Calculated properties

r2SCAN with HSE06 band edges predicts that the point defect Ge<sub>i</sub> in Ga<sub>2</sub>GeSe (I-42d) (in the growth that favours it most) has a defect formation energy at the valence band maximum (q = +3) of 2.48 eV, a defect formation energy at the valence band maximum (q = +2) of 1.70 eV, a defect formation energy at the valence band maximum (q = +1) of 2.33 eV, a defect formation energy at the valence band maximum (q = 0) of 3.05 eV, a defect formation energy at the valence band maximum (q = -1) of 4.07 eV and a defect formation energy at the valence band maximum (q = -2) of 4.87 eV.
r2SCAN with HSE06 band edges predicts that the point defect F<sub>O</sub> in β-SbO<sub>2</sub> (site 8f at 0.19 0.45 0.68, in the growth that favours it most) has a defect formation energy at the valence band maximum (q = +1) of -1.63 eV and a defect formation energy at the valence band maximum (q = -1) of 4.21 eV.
r2SCAN+rVV10 with HSE06 band edges gives the point defect Mo<sub>As</sub> in CuAsO<sub>4</sub> (C2/m) (in equilibrium with the phases into which the crystal would decompose) a defect formation energy at the valence band maximum (q = +1) of -0.12 eV and a defect formation energy at the valence band maximum (q = 0) of 1.19 eV.
r2SCAN with HSE06 band edges predicts that the point defect H<sub>i</sub> in MoN<sub>2</sub> (P6<sub>3</sub>/mmc) (in the growth that favours it most) has a defect formation energy at the valence band maximum (q = +1) of 2.28 eV, a defect formation energy at the valence band maximum (q = 0) of 3.80 eV and a defect formation energy at the valence band maximum (q = -1) of 5.88 eV.
r2SCAN+rVV10 with HSE06 band edges gives the point defect Sn<sub>Te</sub> in TeO<sub>2</sub> (C2/c) (in the growth that favours it most) (remark: further charges may be stable) a defect formation energy at the valence band maximum (q = 0) of 2.85 eV, a defect formation energy at the valence band maximum (q = -1) of 4.66 eV and a defect formation energy at the valence band maximum (q = -2) of 7.01 eV.
r2SCAN with HSE06 band edges gives Os vacancy in OsTe2 (Pnnm) (in the growth that favours it most) (remark: further charges may be stable) a defect formation energy at the valence band maximum (q = +3) of 1.54 eV, a defect formation energy at the valence band maximum (q = +1) of 1.16 eV, a defect formation energy at the valence band maximum (q = 0) of 1.14 eV, a defect formation energy at the valence band maximum (q = -1) of 1.63 eV and a defect formation energy at the valence band maximum (q = -2) of 2.32 eV.
r2SCAN+rVV10 with HSE06 band edges gives the point defect H<sub>i</sub> in rock-salt PbTe (Fm-3m) (in the growth that favours it most) a defect formation energy at the valence band maximum (q = +1) of 1.23 eV, a defect formation energy at the valence band maximum (q = 0) of 2.36 eV and a defect formation energy at the valence band maximum (q = -1) of 2.73 eV.
r2SCAN with HSE06 band edges predicts that the point defect F<sub>O</sub> in monoclinic Ag<sub>2</sub>CO<sub>3</sub> (site 4f at 0.29 0.63 0.41, in equilibrium with the phases into which the crystal would decompose) (remark: further charges may be stable) has a defect formation energy at the valence band maximum (q = -1) of 4.09 eV.
r2SCAN with HSE06 band edges gives Cl on O's site in MgAl2O4 (Cmcm) (site 4c at 0 0.45 0.25, in the growth that favours it most) (remark: further charges may be stable) a defect formation energy at the valence band maximum (q = +1) of -0.87 eV and a defect formation energy at the valence band maximum (q = -1) of 13.91 eV.
r2SCAN with HSE06 band edges predicts that Be on Al's site in Mg2Al4Si5O18 (Cccm) (site 8k at 0.25 0.25 0.25, in the growth that favours it most) (remark: further charges may be stable) has a defect formation energy at the valence band maximum (q = 0) of 1.44 eV and a defect formation energy at the valence band maximum (q = -1) of 3.69 eV.
r2SCAN with HSE06 band edges gives interstitial Si in two-layer pseudowollastonite (CaSiO3) (C2/c) (in the growth that favours it most) (remark: further charges may be stable) a defect formation energy at the valence band maximum (q = +4) of -10.51 eV, a defect formation energy at the valence band maximum (q = +3) of -6.81 eV, a defect formation energy at the valence band maximum (q = +2) of -4.37 eV, a defect formation energy at the valence band maximum (q = +1) of 0.38 eV and a defect formation energy at the valence band maximum (q = 0) of 4.88 eV.
r2SCAN+rVV10 with HSE06 band edges predicts that the point defect F<sub>Te</sub> in MgInAlTe<sub>4</sub> (I-4) (in the growth that favours it most) (remark: further charges may be stable) has a defect formation energy at the valence band maximum (q = +1) of 0.87 eV, a defect formation energy at the valence band maximum (q = 0) of 1.93 eV and a defect formation energy at the valence band maximum (q = -1) of 2.97 eV.
r2SCAN+rVV10 with HSE06 band edges gives the point defect N<sub>Se</sub> in ordered Bi<sub>2</sub>Se<sub>1.5</sub>S<sub>1.5</sub> (Pmc2<sub>1</sub>) (site 2a at 0 0.05 0.71, in the growth that favours it most) (remark: further charges may be stable) a defect formation energy at the valence band maximum (q = +3) of 2.11 eV and a defect formation energy at the valence band maximum (q = -1) of 3.70 eV.
r2SCAN with HSE06 band edges predicts that the point defect N<sub>O</sub> in Sc<sub>3</sub>GaO<sub>6</sub> (R-3) (site 18f at 0.03 0.21 0.4, in the growth that favours it most) has a defect formation energy at the valence band maximum (q = 0) of 3.21 eV and a defect formation energy at the valence band maximum (q = -1) of 5.44 eV.
r2SCAN+rVV10 with HSE06 band edges predicts that the point defect V<sub>Se</sub> in ordered Hg<sub>0.25</sub>Cd<sub>0.75</sub>Se (Pmn2<sub>1</sub>) (site 2a at 0 0.83 0.13, in the growth that favours it most) (remark: further charges may be stable) has a defect formation energy at the valence band maximum (q = +2) of 0.41 eV and a defect formation energy at the valence band maximum (q = 0) of 1.55 eV.
r2SCAN with HSE06 band edges gives the point defect V<sub>F</sub> in CsBF<sub>4</sub> (Pnma) (site 4c at 0.4 0.25 0.84, in the growth that favours it most) a defect formation energy at the valence band maximum (q = +1) of -4.97 eV, a defect formation energy at the valence band maximum (q = 0) of 2.00 eV and a defect formation energy at the valence band maximum (q = -1) of 10.92 eV.